| compound | symmetry | method | remark | result |
|---|---|---|---|---|
| orthorhombic AcLuTe3 | Cmcm, no. 63 | r2SCAN meta-GGA | - | lowest optical-branch frequency at the BZ center (negative for an imaginary mode) 42.28 cm-1 |
| monoclinic Y2Ir2Si2C | C2/m, no. 12 | r2SCAN meta-GGA | - | (ρλ)_max (worst transport axis) 34.7 ×10⁻¹⁶ Ω m² |
| triclinic LiGaGe2Si5As2 | P1, no. 1 | HSE06 hybrid DFT | - | calculated direct band gap 1.62 eV |
| cubic Ba2InZrO6 | Fm-3m, no. 225 | r2SCAN meta-GGA | - | Im ε_inter at ħω = 0.5 eV 6.0; Im ε_inter at ħω = 0.75 eV 1.8; Im ε_inter at ħω = 1 eV 2.1; Im ε_inter at ħω = 1.25 eV 0.48; Im ε_inter at ħω = 1.5 eV 0.58; Im ε_inter at ħω = 2 eV 0.28 |
| SrPdAs | P63/mmc | DFT-LDA | - | lowest optical-branch frequency at the BZ center (negative for an imaginary mode) 64.88 cm-1 |
| trigonal Ca2SCl2 | P-3m1, no. 164 | DFT-LDA | doubtful | harmonic average of the effective mass of holes over crystal directions 0.891 m0 |
| monoclinic ordered Hf0.5Zr0.5S3 | Pm, no. 6 | r²SCAN+D3(BJ) | - | electron band mass 0.74 m0 |
| tetragonal HfTaC2 | P4/mmm, no. 123 | r2SCAN meta-GGA | - | elastic constant C11 571 GPa; elastic constant C12 176 GPa; elastic constant C13 123 GPa; elastic constant C33 649 GPa; elastic constant C44 203 GPa; elastic constant C66 253 GPa |
| amorphous Si79Sr14Ba7 oxynitride with 15% N | - | r²SCAN+rVV10 | a learned potential made the glass | density ρ 3.048 g/cc; modulus of elasticity 82.229 GPa; average cation coordination 4.617; mean bond distance 1.981 Å; formation energy -2.747 eV/atom |
| tetragonal Rb2PtBr2F4 | I4/mmm, no. 139 | HSE06 hybrid DFT | - | calculated direct band gap 2.75 eV; calculated Eg^SOC 2.57 eV; calculated smallest same-k valence-to-conduction gap with SOC 2.57 eV |
| Ca6Mg2N | Fm-3m | r2SCAN meta-GGA | - | plasma frequency 3.55 eV; root-mean-square Fermi velocity 4.90 ×10⁵ m/s; product of resistivity and mean free path 20.5 ×10⁻¹⁶ Ω m²; spin polarization P of the electric current -25 % |
| orthorhombic Zr3RuB7 | Cmcm, no. 63 | r2SCAN meta-GGA | - | mean Bader charge on zirconium atoms 1.65 e; mean Bader charge on ruthenium atoms -0.04 e; mean Bader charge on boron atoms -0.70 e |